Formula & Space group & Theory & Result \\
\hline
CsScMo$_{2}$O$_{8}$ (cesium scandium molybdate) & P-3m1, No. 164 & r2SCAN+SOC & valence spin splitting 0.00 meV; valence spin splitting coefficient α 0.00 eV Å; conduction spin splitting 0.00 meV; conduction spin splitting coefficient α 0.00 eV Å \\
Na4CrO5 & I4 & r2SCAN+SOC & valence spin splitting 0.00 meV; conduction spin splitting 4 meV \\
CsTl(BH$_{4}$)$_{2}$ & R-3m, No. 166 & r2SCAN+SOC & valence spin splitting 0.00 meV; valence spin splitting coefficient α 0.00 eV Å; conduction spin splitting 0.00 meV; conduction spin splitting coefficient α 0.00 eV Å \\
AlNSBr3 & P21/c & r2SCAN+SOC & valence spin splitting 0.00 meV; valence spin splitting coefficient α 0.00 eV Å; conduction spin splitting 0.00 meV; conduction spin splitting coefficient α 0.00 eV Å \\